GdScReH6 in F-43m (element: H) was studied in a learned potential, harmonic, on a structure that the potential relaxed and DFT didn't, where its edge ratio ν$_{high}$/ν$_{low}$ of the lowest-lying vibrational band gap predicted by an ML potential (1 for a gapless spectrum) equals 1.17, its zero-point vibrational energy (ZPVE) from a machine-learning interatomic potential equals 137.4 meV atom⁻¹, its harmonic lattice entropy at 298 K from ML force field phonons equals 136.8 J/(mol K), its H phonon band center (MLIP) equals 1037 cm^-1 and its one-dimensional root-mean-square displacement of hydrogen at 298 K (MLIP) equals 0.175 Å.
Within a learned potential, harmonic, on a structure that the potential relaxed and DFT didn't, monoclinic ZnOH$_2$I$_2$ in P2$_1$ is found to have an edge ratio ν$_{high}$/ν$_{low}$ of the lowest-lying vibrational band gap predicted by an ML potential (1 for a gapless spectrum) of 1.15, a zero-point vibrational energy (ZPVE) from a machine-learning interatomic potential of 120.4 meV atom⁻¹ and a harmonic lattice entropy at 298 K from ML force field phonons of 201.6 J/(mol K).
Within a learned potential, harmonic, on a structure that the potential relaxed and DFT didn't, rhombohedral sodium zinc fluoride (NaZnF3) in R3 is found to have an edge ratio ν$_{high}$/ν$_{low}$ of the lowest-lying vibrational band gap predicted by an ML potential (1 for a gapless spectrum) of 1.09, a zero-point vibrational energy (ZPVE) from a machine-learning interatomic potential of 44.2 meV atom⁻¹ and a harmonic lattice entropy at 298 K from ML force field phonons of 137.0 J/(mol K).
cubic LaIn$_3$ in Pm$\bar{3}$m (element: La) was studied in a learned potential, harmonic, on a structure that the potential relaxed and DFT didn't, where its edge ratio ν$_{high}$/ν$_{low}$ of the lowest-lying vibrational band gap predicted by an ML potential (1 for a gapless spectrum) equals 1.06, its zero-point vibrational energy (ZPVE) from a machine-learning interatomic potential equals 17.8 meV atom⁻¹, its harmonic lattice entropy at 298 K from ML force field phonons equals 184.4 J/(mol K), its La phonon band center (MLIP) equals 119 cm^-1 and its one-dimensional root-mean-square displacement of lanthanum at 298 K (MLIP) equals 0.080 Å.
Within a learned potential, harmonic, on a structure that the potential relaxed and DFT didn't, h-ZrRuAs is found to have an edge ratio ν$_{high}$/ν$_{low}$ of the lowest-lying vibrational band gap predicted by an ML potential (1 for a gapless spectrum) of 1, a zero-point vibrational energy (ZPVE) from a machine-learning interatomic potential of 33.4 meV atom⁻¹ and a harmonic lattice entropy at 298 K from ML force field phonons of 94.2 J/(mol K).
orthorhombic CsCuS in Cmcm (element: Cu) was studied in PET-OMAD, harmonic (on a structure that the potential relaxed and DFT didn't), where its edge ratio ν$_{high}$/ν$_{low}$ of the lowest-lying vibrational band gap predicted by an ML potential (1 for a gapless spectrum) equals 1.48, its zero-point vibrational energy (ZPVE) from a machine-learning interatomic potential equals 25.2 meV atom⁻¹, its harmonic lattice entropy at 298 K from ML force field phonons equals 135.0 J/(mol K), its harmonic heat capacity at 298 K by a learned potential equals 70.5 J/(mol K), its Cu phonon band center (MLIP) equals 145 cm^-1 and its one-dimensional root-mean-square displacement of copper at 298 K (MLIP) equals 0.154 Å.
rhombohedral nickel hydride (NiH) in R$\bar{3}$m (element: H) was studied in PET-OMat, harmonic (on a structure that the potential relaxed and DFT didn't), where its edge ratio ν$_{high}$/ν$_{low}$ of the lowest-lying vibrational band gap predicted by an ML potential (1 for a gapless spectrum) equals 3.03, its zero-point vibrational energy (ZPVE) from a machine-learning interatomic potential equals 123.5 meV atom⁻¹, its harmonic lattice entropy at 298 K from ML force field phonons equals 38.0 J/(mol K), its harmonic heat capacity at 298 K by a learned potential equals 27.0 J/(mol K), its H phonon band center (MLIP) equals 1173 cm^-1 and its one-dimensional root-mean-square displacement of hydrogen at 298 K (MLIP) equals 0.154 Å.
hexagonal SrCdBiH in P6$_3$mc (element: Sr) was studied in PET-OMAD, harmonic, on a structure that the potential relaxed and DFT didn't, where its edge ratio ν$_{high}$/ν$_{low}$ of the lowest-lying vibrational band gap predicted by an ML potential (1 for a gapless spectrum) equals 1.23, its zero-point vibrational energy (ZPVE) from a machine-learning interatomic potential equals 44.9 meV atom⁻¹, its harmonic lattice entropy at 298 K from ML force field phonons equals 156.0 J/(mol K), its Sr phonon band center (MLIP) equals 90 cm^-1, its mean force constant of Sr from a machine-learned potential equals 46 N/m and its one-dimensional root-mean-square displacement of strontium at 0 K (MLIP) equals 0.0498 Å.